Simulation summary

According to LAK, La3CuGeSe7 (space group P63) (structure from r2SCAN with the rVV10 vdW correction) has a computed least direct gap of 1.81 eV. Experiment gives La3CuGeSe7 (P63) a band gap of 2.0 eV (hexagonal, approximate value).

At the hybrid DFT (HSE06) level, Rb2Mg3Br8 (space group C2/m) shows a computed least direct gap of 5.18 eV and a computed band gap with spin-orbit coupling of 5.05 eV.

At the hybrid DFT (HSE06) level, C12H14FeN4O6 (space group P-1) shows a computed least direct gap of 1.78 eV.

According to hybrid DFT (HSE06), RbIrIO6 (space group P312) has a computed least direct gap of 1.66 eV.